DFT results

With PET-OMAD-S (machine-learned potential), we obtain for In2GaAl2P5 [I-4m2] a wavenumber of the lowest-lying optical phonon at the Brillouin zone centre (negative if imaginary) of 54.49 cm^-1, a direction-averaged CLTE at 300 K of 3.045 ppm/°C, a Grüneisen γ(300 K) of 0.417, an isobaric heat capacity Cp at T = 300 K of 218.3 J/(mol K) and an entropy at 298.15 K of 281.0 J/(mol K). With PBEsol+DMFT, we obtain for NbCo2 [P63/mmc] ((0001) biaxial strain, ε = +1.6%) a γel of 18.291 mJ/(mol K²). Measurements on unstrained NbCo2 (MgCu2 type, Fd-3m) find a Sommerfeld coefficient of 18.9 mJ/(mol K²).